| formula | space group | method | result |
|---|---|---|---|
| Al$_{2}$NP | P3m1 | DFT (PBE) | volume of the unit cell (12 atoms) 183.2 Å³ |
| Ba2SrBeO4 | C2/c | r²SCAN+rVV10 | volume of the unit cell (Z = 4) 523.8 Å³ |
| SnGe$_{4}$Pb$_{7}$ | P3m1 | r²SCAN+SOC | volume of the unit cell 346.8 Å³; number of formula units Z 1 |
| SiSn | R3m | MACE-MPA-0 (machine-learned potential) | volume of the unit cell (hexagonal axes) 656.3 Å³; number of formula units Z 12 |
| kyawthuite (bismuth antimonate) | - | DFT (r2SCAN) | volume of the unit cell 315.4 Å³; number of formula units Z 4; volume per atom 13.14 Å³ |
| columbite titanium(IV) oxide | - | DFT (PBE) | volume of the unit cell (12 atoms) 125.6 Å³ |
| BaSrGd$_{4}$O$_{8}$ | Pmc2$_{1}$ | PBE+U | volume of the unit cell (28 atoms) 450.0 Å³; volume per atom 16.07 Å³ |
| Ti$_{2}$InB$_{2}$ | P$\bar{6}$m2 | DFT (r2SCAN) | volume of the unit cell 64.85 Å³; number of formula units Z 1 |
| CsKHgF$_{6}$ | P3m1 | DFT (r2SCAN) | volume of the unit cell 160.3 Å³; number of atoms in the cell 9; volume per atom 17.81 Å³ |
| YNiBO$_{4}$ | Pnma | PBE+U | volume of the unit cell 324.8 Å³; number of formula units Z 4 |
| Ti$_{2}$S$_{3}$Se | C2/m | r²SCAN+D3(BJ)-ATM | volume of the unit cell 479.9 Å³; number of formula units Z 4 |
| LaY$_{2}$OsSi$_{2}$ | Pnma | DFT (r2SCAN) | volume of the unit cell 570.2 Å³; number of atoms in the cell 24 |
| Tl$_{2}$PtS$_{2}$ | Pbam | r²SCANh | volume of the unit cell 243.2 Å³; number of formula units Z 2 |
| RbAuBr$_{3}$ | C2/m | r²SCAN+rVV10 | volume of the unit cell (Z = 4) 650.6 Å³ |
| GeBi$_{2}$Te$_{4}$ | R3m | DFT-LDA | volume of the unit cell (hexagonal axes, 21 atoms) 651.1 Å³ |
| Ba$_{2}$Mg$_{6}$SnSi$_{2}$ | Cm | DFT (PBEsol) | volume of the unit cell (Z = 4) 1161 Å³ |
| rhombohedral elemental bismuth | - | DFT (PBEsol) | volume of the unit cell (hexagonal axes) 206.0 Å³; number of atoms in the cell 6; volume per atom 34.34 Å³ |
| zinc-blende CdSe | F-43m | BLYP | volume of the unit cell 252.2 Å³; number of formula units Z 4 |
| Li$_{4}$Ge$_{2}$S$_{5}$O | Cm | SevenNet-0 (machine-learned potential) | volume of the unit cell 449.2 Å³; number of atoms in the cell 24; volume per atom 18.72 Å³ |
| Mo3Rh | Pm-3n | DFT (PBEsol) | volume of the unit cell 119.4 Å³; number of formula units Z 2 |
| Sr$_{5}$Mn$_{4}$O$_{10}$(CO$_{3}$) | Pm | r²SCAN+U | volume of the unit cell 293.9 Å³; number of atoms in the cell 23 |
| Sc6CoSb2 | P-62m | r²SCAN+rVV10 | volume of the unit cell 195.3 Å³; number of atoms in the cell 9; volume per atom 21.70 Å³ |
| Cd2MnI5Cl | Cm | DFT-LDA | volume of the unit cell 539.0 Å³; number of atoms in the cell 18 |
| Ba$_{3}$Al$_{6}$Si$_{2}$O$_{16}$ | P1 | DFT (r2SCAN) | volume of the unit cell (27 atoms) 403.9 Å³ |
| K$_{6}$HgS$_{4}$ | P6$_{3}$mc | r²SCAN+rVV10 | volume of the unit cell (22 atoms) 651.0 Å³ |
| titanium carbosilicide MAX phase | - | DFT (r2SCAN) | volume of the unit cell (12 atoms) 144.1 Å³ |
| titanium orthosilicate (TiSiO$_{4}$) | Cmmm | SCAN | volume of the unit cell (Z = 2) 108.9 Å³ |
| CsNaCdSe$_{2}$ | I$\bar{4}$m2 | r²SCAN+rVV10 | volume of the unit cell (Z = 2) 300.1 Å³ |
| YInN$_{2}$ | P4/mmm | PET-OMat-S (machine-learned potential) | volume of the unit cell 56.13 Å³; number of atoms in the cell 4 |
| Ge$_{7}$Si$_{3}$O$_{20}$ | Cmmm | DFT (r2SCAN) | volume of the unit cell 529.8 Å³; number of formula units Z 2 |
| Sc$_{2}$Pt$_{9}$Ge | P4/mmm | DFT (r2SCAN) | volume of the unit cell 186.8 Å³; number of formula units Z 1 |
| NbCl4 | C2/m | optB88-vdW | volume of the unit cell (Z = 4) 491.1 Å³ |